Computed values

compound & space group & theory & result \\
\hline
CaPtAl2 & R3m, no. 160 & r²SCAN & average Ca Bader charge 1.40 e; average Pt Bader charge -3.97 e; average Al Bader charge 1.28 e \\
Cu6AuZn12 & R-3 & r²SCAN & average Cu Bader charge -0.16 e; average Au Bader charge -0.90 e; average Zn Bader charge 0.16 e \\
ZrCu5 & P6/mmm & r²SCAN & average Zr Bader charge 1.66 e; average Cu Bader charge -0.33 e \\
Li3Tb2DyS6 & C2/m, no. 12 & r²SCAN & average Li Bader charge 0.91 e; average Tb Bader charge 1.94 e; average Dy Bader charge 1.95 e; average S Bader charge -1.43 e \\
hexagonal ZIS & P-3m1, no. 164 & r2SCAN+rVV10 & average Zn Bader charge 0.97 e; average In Bader charge 1.37 e; average S Bader charge -0.93 e \\
V2CoIr & P4/mmm, no. 123 & r²SCAN & average V Bader charge 1.02 e; average Co Bader charge -0.44 e; average Ir Bader charge -1.60 e \\
Ti5GaSb2 & I4/mcm & r²SCAN & average Ti Bader charge 0.98 e; average Ga Bader charge -1.44 e; average Sb Bader charge -1.73 e \\
Nb2Co2AlBi & I-42d, no. 122 & r²SCAN & average Nb Bader charge 1.06 e; average Co Bader charge -1.69 e; average Al Bader charge 1.61 e; average Bi Bader charge -0.37 e \\
LiPuRuRh & F-43m, no. 216 & r²SCAN & average Li Bader charge 0.84 e; average Pu Bader charge 0.86 e; average Ru Bader charge -0.78 e; average Rh Bader charge -0.92 e \\
CaFeCl6 & C2 & r2SCAN+U+rVV10 & average Ca Bader charge 1.61 e; average Fe Bader charge 1.66 e; average Cl Bader charge -0.55 e \\
VPd6Ag3 & P2_1/m, no. 11 & r²SCAN & average V Bader charge 1.29 e; average Pd Bader charge -0.27 e; average Ag Bader charge 0.11 e \\
Cr3GeC2 & P6_3/mmc, no. 194 & r²SCAN & average Cr Bader charge 1.21 e; average Ge Bader charge -0.58 e; average C Bader charge -1.52 e \\
Rb2SiH2F4 & C2/m, no. 12 & r²SCAN & average Rb Bader charge 0.91 e; average Si Bader charge 3.22 e; average H Bader charge -0.73 e; average F Bader charge -0.89 e \\
ScTaFeRu & F-43m, no. 216 & r²SCAN & average Sc Bader charge 1.51 e; average Ta Bader charge 0.91 e; average Fe Bader charge -0.80 e; average Ru Bader charge -1.62 e \\
La6Si2Sb & Immm, no. 71 & r²SCAN & average La Bader charge 0.84 e; average Si Bader charge -1.57 e; average Sb Bader charge -1.90 e \\
Ba3O2F & Immm & r²SCAN & average Ba Bader charge 1.30 e; average O Bader charge -1.50 e; average F Bader charge -0.90 e \\
Ba2Cu3Si5 & Ibam & r²SCAN & average Ba Bader charge 1.20 e; average Cu Bader charge -0.27 e; average Si Bader charge -0.32 e \\
CuRuO4 & P2_1/c, no. 14 & r2SCAN+U & average Cu Bader charge 1.30 e; average Ru Bader charge 2.25 e; average O Bader charge -0.89 e \\
MnFe5Al6 & Cmmm & r²SCAN & average Mn Bader charge -0.48 e; average Fe Bader charge -0.91 e; average Al Bader charge 0.84 e \\
K3NiCl6 & P4/mnc, no. 128 & r2SCAN+U+rVV10 & average K Bader charge 0.87 e; average Ni Bader charge 1.19 e; average Cl Bader charge -0.63 e \\
C10H10Fe2O6Se2Sn & P-1, no. 2 & r2SCAN+rVV10 & average Fe Bader charge 0.72 e; average Sn Bader charge 1.62 e; average H Bader charge 0.05 e; average C Bader charge 0.38 e; average O Bader charge -1.20 e; average Se Bader charge -0.07 e \\
Ti10Ga6C & P-31m, no. 162 & r²SCAN & average Ti Bader charge 1.19 e; average Ga Bader charge -1.63 e; average C Bader charge -2.15 e \\
Ti2RhPd & P4/mmm & r²SCAN & average Ti Bader charge 1.34 e; average Rh Bader charge -1.37 e; average Pd Bader charge -1.32 e \\
Sc3S & Cmcm, no. 63 & r²SCAN & average S Bader charge -1.81 e \\
Tl2LaNpSe4 & P2/m, no. 10 & r2SCAN+rVV10 & average Tl Bader charge 0.56 e; average La Bader charge 1.82 e; average Np Bader charge 1.78 e; average Se Bader charge -1.18 e \\
Ti8CN4 & P-4m2, no. 115 & r²SCAN & average Ti Bader charge 1.23 e; average C Bader charge -2.06 e; average N Bader charge -1.95 e \\
Y8SiBi5 & I-4, no. 82 & r2SCAN+rVV10 & average Y Bader charge 1.47 e; average Si Bader charge -2.37 e; average Bi Bader charge -1.88 e \\
YSc2In9 & P4/mmm & r²SCAN & average Y Bader charge 1.46 e; average Sc Bader charge 1.38 e; average In Bader charge -0.47 e \\
PrAs & P4/mmm & r2SCAN+rVV10 & average Pr Bader charge 1.41 e; average As Bader charge -1.41 e \\
NaTiSnCl6 & C2/c, no. 15 & r2SCAN+U+rVV10 & average Na Bader charge 0.88 e; average Ti Bader charge 1.93 e; average Sn Bader charge 1.41 e; average Cl Bader charge -0.70 e \\
Cs4Ni3F10 & Cmce, no. 64 & r2SCAN+U & average Cs Bader charge 0.92 e; average Ni Bader charge 1.46 e; average F Bader charge -0.81 e \\
C12H14AgF6N6Sb & C2/c, no. 15 & r2SCAN+rVV10 & average Ag Bader charge 0.61 e; average Sb Bader charge 3.39 e; average C Bader charge 0.57 e; average N Bader charge -1.27 e; average H Bader charge 0.08 e; average F Bader charge -0.73 e \\